Computed values

CrVO4-type ferric vanadate
functional: HSE06, on the structure from r2SCAN+U
high-frequency dielectric constant: 4.74